PET-OMat-S (machine-learned potential) gives vacancy-ordered double perovskite Rb$_2$TiCl$_6$ (Fm-3m) a volume of the conventional unit cell (Z = 4) of 1077 Å³ and a volume per atom of 29.91 Å³.
r²SCAN gives Ho$_4$GeSi$_3$ (Pmm2) a volume of the conventional unit cell of 171.2 Å³, a number of formula units Z of 1 and a volume per atom of 21.40 Å³.
r²SCAN gives hexagonal NiSe (P63/mmc) a volume of the conventional unit cell of 60.79 Å³, a number of formula units Z of 2 and a volume per atom of 15.20 Å³.
r²SCAN gives Sc$_4$Pd$_2$Cu$_3$ (C2/m) a volume of the conventional unit cell of 302.6 Å³ and a number of atoms in the cell of 18.
r²SCAN+rVV10 gives Cs$_2$Cu$_3$Au$_3$S$_4$ (P-1) a volume of the conventional unit cell of 323.2 Å³ and a number of atoms in the cell of 12.
GGA-PBEsol predicts that GeC (P4$_2$/mnm) has a volume of the conventional unit cell (8 atoms) of 101.0 Å³ and a volume per atom of 12.63 Å³.
DFT-LDA gives AlSb (Cmcm) a volume of the conventional unit cell (8 atoms) of 182.4 Å³ and a volume per atom of 22.80 Å³.
PET-MAD-S 1.6 (machine-learned potential) gives Ga$_2$PN (P-4m2) a volume of the conventional unit cell of 61.86 Å³ and a number of atoms in the cell of 4.
vdW-DF-cx gives rock-salt CaO (Fm-3m) a volume of the conventional unit cell of 108.8 Å³ and a number of formula units Z of 4.
GGA-PBEsol gives TaNbCo$_6$ (Pmm2) a volume of the conventional unit cell of 93.47 Å³ and a number of formula units Z of 1.
EAM (force field) predicts that Ta$_3$Ag$_2$ (I4/mmm) (remark: doubtful: it relaxed to a cell whose proportions differ from the given one's by over 8%) has a volume of the conventional unit cell of 182.9 Å³, a number of formula units Z of 2 and a volume per atom of 18.29 Å³.
r²SCAN+U gives LiVO2(SO4) (Pna21) a volume of the conventional unit cell of 442.8 Å³ and a number of atoms in the cell of 36.
r²SCAN+D3(BJ) gives TiSSe (P3m1) a volume of the conventional unit cell of 247.9 Å³, a number of formula units Z of 4 and a volume per atom of 20.66 Å³.
DFT-LDA gives TeAsCl (P3m1) a volume of the conventional unit cell of 75.66 Å³ and a number of atoms in the cell of 3.
GGA-PBEsol gives Cu$_2$MnGeS$_4$ (Fmm2) a volume of the conventional unit cell of 588.7 Å³ and a number of atoms in the cell of 32.
HSE06+D3 gives tolbachite (CuCl2) (C2/m) a volume of the conventional unit cell (6 atoms) of 126.8 Å³ and a volume per atom of 21.14 Å³.